{"compound": "rock-salt CeTe", "method": "DFT-PBEsol", "net magnetic moment [μB per formula unit]": 0.89}
{"compound": "rhombohedral Hf₃Tl₂Se₄Br₆", "space_group": "R-3", "method": "r2SCAN+rVV10", "net magnetic moment [μB per formula unit]": 0.00}